| Compound | Symmetry | Functional | Result |
|---|---|---|---|
| ordered BaMg₀.₅Zn₁.₅ | Cmcm, no. 63 | r²SCAN | Fermi-level DOS projected onto Ba 5d orbitals (per eV per Ba atom) 0.78; Fermi-level DOS projected onto Zn 3d orbitals (per eV per Zn atom) 0.005 |
| Ag3AuSe2 | I4132 | r²SCAN | shortest Au–Se bond length 2.48 Å; shortest Ag–Se bond length 2.76 Å |
| ordered W₁.₅Mo₁.₅Ni | P4mm, no. 99 | r²SCAN | density of states N(E) averaged over approximately EF ± 0.2 eV 0.765 states/eV per atom |
| Ag₂CdSnS₂Se₂ | C2, no. 5 | r²SCAN | CBM effective mass 0.08 m_0 |
| TiVZn₄ | F4̄3m, no. 216 | r²SCAN | modulus of rigidity (G) 80 GPa; Young's modulus of elasticity 195 GPa |
| C16H10CdN6S2 | P-1 | r2SCAN+rVV10 | C45 -4.2 GPa; C46 5.3 GPa; C56 -3.8 GPa |
| ordered HgS₀.₂₅Te₀.₇₅ | Amm2, no. 38 | Stillinger-Weber (force field) | volume 31.3 Å³ per atom |
| C₁₆H₁₅NO₄ | P1̄, no. 2 | r2SCAN+rVV10 | C 2p PDOS per atom integrated over occupied states 2.7; barycentre of the filled part of the C 2p band referenced to the valence band edge Ev -5.31 eV; H 1s PDOS per atom integrated over occupied states 0.7; barycentre of the filled part of the H 1s band referenced to the valence band edge Ev -6.09 eV; O 2p PDOS per atom integrated over occupied states 4.5; barycentre of the filled part of the O 2p band referenced to the valence band edge Ev -4.94 eV |
| RbLaHgTe₃ | Cmcm, no. 63 | r2SCAN+rVV10 | mean Bader charge on rubidium atoms 0.80 e; mean Bader charge on lanthanum atoms 1.75 e; mean Bader charge on mercury atoms 0.00 e; mean Bader charge on tellurium atoms -0.85 e |
| K₄HgSb₂ | R3̄m, no. 166 | r2SCAN+rVV10 | K 3p PDOS per atom integrated over occupied states 6.0; barycentre of the filled part of the K 3p band referenced to the valence band edge Ev -14.59 eV; Hg 5d PDOS per atom integrated over occupied states 9.9; barycentre of the filled part of the Hg 5d band referenced to the valence band edge Ev -7.07 eV; Sb 5s PDOS per atom integrated over occupied states 1.8; barycentre of the filled part of the Sb 5s band referenced to the valence band edge Ev -8.02 eV |
| Mg₄Be₇SiTe₁₂ | P1, no. 1 | HSEsol | calculated bandgap energy 1.42 eV |
| RbBr(100)/CaO(100), fit 2 | - | r2SCAN+rVV10 | separation work 0.275 J m⁻²; minimum interfacial distance 3.13 Å; interfacial dipole shift -0.332 eV |